Computed values

compound  space group  method  result
SiBCP  R3m  r2SCAN+rVV10  volume of the unit cell (hexagonal axes) 134.5 Å³; number of formula units Z 3
SnZnLa2O6  R-3  DFT (PBEsol)  unit cell volume (hexagonal axes) 387.7 Å³; number of atoms in the cell 30
ZnP2  R3m  PET-OMAD-S (machine-learned potential)  conventional cell volume (hexagonal axes) 140.8 Å³; number of formula units Z 3
Al8Mn4ScHf  P4/mmm  DFT (PBEsol)  unit cell volume 206.0 Å³; number of atoms in the cell 14
BST 50/50  Pmm2  SevenNet-0 (machine-learned potential)  unit-cell volume (10 atoms) 129.4 Å³
Na3MnSb2  I-42d  r2SCAN meta-GGA  conventional cell volume 687.4 Å³; number of atoms in the cell 24
Sn2Cu2AgAu3  Pm  PET-OMAD-S (machine-learned potential)  unit cell volume 136.9 Å³; number of atoms in the cell 8
CoLuC2  Amm2  r2SCAN0  volume of the conventional unit cell (Z = 2) 91.84 Å³; volume per atom 11.48 Å³
InZnTi2  P4/mmm  DFT (PBEsol)  unit cell volume (Z = 1) 66.48 Å³; volume per atom 16.62 Å³
Li5Ge  R32  DFT (PBEsol)  unit cell volume (hexagonal axes, Z = 3) 282.4 Å³
In32PtHg7Se24  P1  r2SCAN+rVV10  conventional cell volume (64 atoms) 1807 Å³
DyRhH2  P4/mmm  r2SCAN meta-GGA  unit cell volume (4 atoms) 45.60 Å³; volume per atom 11.40 Å³
Sn2CaSb2Te  P4/nmm  r2SCAN meta-GGA  unit-cell volume (Z = 4) 725.0 Å³; volume per atom 30.21 Å³
HfMoP  P-62m  PET-MAD-S 1.6 (machine-learned potential)  conventional cell volume 141.3 Å³; number of atoms in the cell 9
MnCs2S2  Ibam  DFT (PBE)  unit-cell volume (Z = 4) 680.1 Å³; volume per atom 34.00 Å³
ZnDyCsTe3  Cmcm  r2SCAN+D4  unit-cell volume (Z = 4) 865.2 Å³
SiTe3  P4/mmm  MACE-MPA-0 (machine-learned potential)  cell volume (Z = 1) 118.0 Å³
HfAs  Cmcm  rev-vdW-DF2  unit cell volume 461.0 Å³; number of formula units Z 12
In4PAs3  I-42m  DFT (PBE)  unit cell volume 460.9 Å³; number of atoms in the cell 16; volume per atom 28.80 Å³
Sr2PbSi2  Cmmm  r2SCAN meta-GGA  unit cell volume (10 atoms) 279.6 Å³
Heusler AlPd2Hf  Fm-3m  PET-OMAD-S (machine-learned potential)  unit-cell volume 256.4 Å³; number of formula units Z 4
OsRu2W  Cmcm  r2SCAN meta-GGA  volume of the conventional unit cell 226.9 Å³; number of formula units Z 4
corundum-type titanium sesquioxide  R-3c  DFT-LDA  unit-cell volume (hexagonal axes) 297.1 Å³; number of formula units Z 6
AlInZr2  P4/mmm  PET-MAD-S 1.6 (machine-learned potential)  volume of the unit cell 82.27 Å³; number of formula units Z 1
Ta2SrKO6  P4/mmm  r2SCAN+rVV10  conventional cell volume 128.1 Å³; number of formula units Z 1
GeSiCSn  P3m1  MACE-MPA-0 (machine-learned potential)  unit-cell volume 146.5 Å³; number of atoms in the cell 8
GaAlNb6  Pm-3  PET-OMAD-S (machine-learned potential)  cell volume V 135.3 Å³; number of atoms in the cell 8
SiSSe  P222_1  rev-vdW-DF2  cell volume V 138.0 Å³; number of formula units Z 2; volume per atom 23.00 Å³
In3ScZn2O8  R-3m  HSE06 hybrid DFT  volume of the conventional unit cell (hexagonal axes, Z = 3) 525.3 Å³
MgLaPS  R-3m  PET-MAD-S 1.6 (machine-learned potential)  unit-cell volume (hexagonal axes) 595.5 Å³; number of formula units Z 6
NiMo  Pmma  SevenNet-0 (machine-learned potential)  cell volume V 53.27 Å³; number of formula units Z 2
boron monoarsenide  Fm-3m  r2SCAN meta-GGA  unit cell volume 97.40 Å³; number of formula units Z 4; volume per atom 12.18 Å³